First-principles data

compound	space group	theory	result
tetragonal CaSrSi	P4/nmm, #129	DFT (r2SCAN)	cell volume V (Z = 2) 201.8 Å³
cubic magnesium dioxide (MgO₂)	Pa3̄, #205	DFT (PBE)	volume of the conventional unit cell 117.6 Å³; number of formula units Z 4; volume per atom 9.801 Å³
tetragonal CaPb₂AsBr₂Cl	P4/mmm, #123	LAK	volume of the unit cell 230.1 Å³; number of formula units Z 1; volume per atom 32.88 Å³
tetragonal Ag₃LiPd₂Y₆	I4mm, #107	r²SCAN+SOC	unit cell volume (Z = 2) 555.0 Å³